Computed values

When Nb₂Tm₄O₁₁ (space group Cm) is calculated with DFT (PBE), the conventional cell volume (Z = 2) is 424.3 Å³.

When Pt₈W (space group I4/mmm) is calculated with DFT (PBEsol), the unit cell volume is 270.5 Å³ and the number of formula units Z is 2.

When Hf₄CO (space group Pmm2) is calculated with DFT (PBEsol), the conventional cell volume is 371.2 Å³ and the number of atoms in the cell is 24.

When HgS (space group P4₂/mnm) is calculated with r2SCAN+D3(BJ)-ATM, the volume of the conventional unit cell is 215.9 Å³, the number of atoms in the cell is 8 and the volume per atom is 26.99 Å³.

We ran r2SCAN meta-GGA on ZnBa₂O₂Cl₂ (space group I4/mmm) and found that its cell volume V is 285.0 Å³ and its number of formula units Z is 2.

When Ni₄Si (space group Cmmm) is calculated with r2SCAN meta-GGA, the cell volume is 208.6 Å³ and the number of atoms in the cell is 20.

When ordered Sn₀.₅GeSi₁.₅N₄ (space group Pm) is calculated with PET-OMAD-S (machine-learned potential), the cell volume (14 atoms) is 167.5 Å³.

We ran DFT (PBEsol) on Cu₂Sr₃BaO₆ (space group C2) (remark: doubtful: it relaxed to a cell whose proportions differ from the given one's by over 8%) and found that its conventional cell volume is 357.3 Å³ and its number of formula units Z is 2.

We ran r2SCAN meta-GGA on Tb5S7 (space group C2/m) and found that its volume of the conventional unit cell is 554.4 Å³ and its number of atoms in the cell is 24.

When CdBa₂S₃ (space group Pnma) is calculated with HSE06 hybrid DFT, the unit cell volume is 684.7 Å³, the number of atoms in the cell is 24 and the volume per atom is 28.53 Å³.

We ran r2SCAN meta-GGA on MnMgLi₂N₂ (space group P4/nmm) and found that its unit cell volume is 126.6 Å³ and its number of formula units Z is 2.

When NbMo2 (space group P-3m1) is calculated with SevenNet-0 (machine-learned potential), the unit cell volume (Z = 1) is 49.98 Å³.

We ran r2SCAN meta-GGA on BiLiSe₂ (space group Fd3̄m) and found that its unit cell volume (64 atoms) is 1559 Å³ and its volume per atom is 24.36 Å³.

When KSi2P3 (space group C2/c) is calculated with r2SCAN meta-GGA, the conventional cell volume (96 atoms) is 2170 Å³.

We ran r2SCAN meta-GGA on Ga₅NiSr₂Si (space group Pmmn) and found that its unit cell volume is 719.3 Å³ and its number of atoms in the cell is 36.

When Pt₃Ir₅Mo₇W (space group Pm) is calculated with r2SCAN+rVV10, the volume of the unit cell (Z = 1) is 237.5 Å³.

When WGdH₈ (space group I4mm) is calculated with r2SCAN meta-GGA, the unit cell volume (20 atoms) is 173.0 Å³.

We ran r2SCAN+rVV10 on Ag₃SiTe₄ (space group I4̄2m) and found that its unit-cell volume (16 atoms) is 479.2 Å³.

When VSbP (space group Immm) is calculated with r2SCAN+rVV10, the volume of the unit cell is 904.3 Å³ and the number of atoms in the cell is 48.

We ran DFT (PBEsol) on Sc₃Y₂LaO₉ (space group Cm) and found that its unit-cell volume (30 atoms) is 380.4 Å³ and its volume per atom is 12.68 Å³.

When SbInO₃ (space group R3c) is calculated with vdW-DF-cx, the unit-cell volume (hexagonal axes) is 434.4 Å³ and the number of formula units Z is 6.

We ran PET-MAD-S 1.6 (machine-learned potential) on PbSc₂S₄ (space group Pnma) and found that its cell volume is 608.9 Å³, its number of formula units Z is 4 and its volume per atom is 21.75 Å³.

We ran DFT (PBEsol) on Au₃MnS₄ (space group I4̄2m) and found that its cell volume V (Z = 2) is 323.5 Å³.

When CdSrO₂ (space group I4₁/amd) is calculated with HSE06 hybrid DFT, the cell volume V is 239.8 Å³ and the number of formula units Z is 4.

When Al₅Cu (space group P4/mmm) is calculated with SevenNet-0 (machine-learned potential), the unit cell volume (6 atoms) is 93.27 Å³.

We ran PET-MAD-S 1.6 (machine-learned potential) on YAlSi (space group Cmcm) and found that its cell volume is 235.4 Å³, its number of formula units Z is 4 and its volume per atom is 19.62 Å³.

We ran r2SCANh on Ag8HgCd3Zn12Ga8S32 (space group P1) and found that its unit cell volume is 1359 Å³ and its number of atoms in the cell is 64.

We ran DFT (PBEsol) on YP (space group Fm3̄m) and found that its unit-cell volume is 175.9 Å³ and its number of atoms in the cell is 8.

When In4Al2PN5 (space group P3m1) is calculated with mBEEF, the unit-cell volume (12 atoms) is 182.1 Å³.

When V3WRu2 (space group P4/mmm) is calculated with DFT (PBEsol), the volume of the unit cell (Z = 1) is 80.93 Å³.

We ran TM on Zn₂Si (space group Fm3̄m) and found that its unit cell volume is 191.9 Å³ and its number of formula units Z is 4.

We ran r2SCAN meta-GGA on GaCdMg₂Ba (space group I4mm) and found that its unit cell volume is 275.7 Å³, its number of formula units Z is 2 and its volume per atom is 27.57 Å³.